Calculated properties

With LDA, we obtain for Ca4As2BrI (R-3m) a volume of the conventional unit cell (hexagonal axes, 24 atoms) of 665.8 Å³.
Calculations on tetragonal NaGaSnO4 (I-4) with LDA yield a cell volume of 209.9 Å³, a number of formula units Z of 2 and a volume per atom of 14.99 Å³.
With GAM, we obtain for monoclinic BiAlO3 (P2_1/m) a cell volume (10 atoms) of 142.0 Å³ and a volume per atom of 14.20 Å³.
Calculations on cubic Sn3PbTe4 (Pm-3m) with GGA-PBE yield a unit cell volume (Z = 1) of 268.4 Å³.
Calculations on tetragonal RhCu2Ga (P4/mmm) with BLYP yield a volume of the unit cell of 55.76 Å³ and a number of formula units Z of 1.
Calculations on tetragonal BaFe2HfO6 (P4/mmm) with r²SCAN yield a unit-cell volume of 113.1 Å³ and a number of formula units Z of 1.
With HSE, we obtain for orthorhombic Cu3Te2S (Cmcm) a unit cell volume of 524.9 Å³, a number of atoms in the cell of 24 and a volume per atom of 21.87 Å³.
With r2SCAN+D4, we obtain for SiTeS (P-1) a unit cell volume of 358.1 Å³, a number of formula units Z of 4 and a volume per atom of 29.84 Å³.